(NH4)2Ni(H2P2O7)2·2H2O in P-1, triclinic / r2SCAN+U+rVV10 / electron mass (at 4° from a): 17 m_e
Sc2RuPd in Fm-3m / OFR2 / density of states within about 0.2 eV of the Fermi level: 0.347 states/eV per atom / mean Fermi velocity: 4.882 10⁵ m/s
HgCr4Se8 in F-43m, cubic / r2SCAN / volume: 22.5 Å³ per atom
Bi6Ti3TeO18 in P1, triclinic, small hole polaron / r2SCAN / trapping energy: 0.45 eV / level above valence band: 1.13 eV / distortion energy: 0.68 eV / hopping barrier: 0.19 eV
ordered In0.5Al0.5Sb0.125As0.875 in P2221, orthorhombic / HSE06 / calculated band gap: 1.32 eV
BaPt2Ga2 in Fddd, orthorhombic / r2SCAN / mean interband ε2 from 800 to 2500 nm: 33
Zr5Ga2Sn2 in Cmce, orthorhombic, tin-119 Mössbauer spectra / r2SCAN / isomer shift against CaSnO3 or SnO2 (Sn): 1.86 mm/s / quadrupole splitting (Sn): -1.14 mm/s / field gradient Vzz (Sn): 13.6 ×10²¹ V/m² / field gradient's asymmetry (Sn): 0.23
ordered Sr0.5Ca0.5O in I41/amd, tetragonal, -1.5% uniaxial strain parallel to [110] / r2SCAN / mean transverse strain: 0.352 %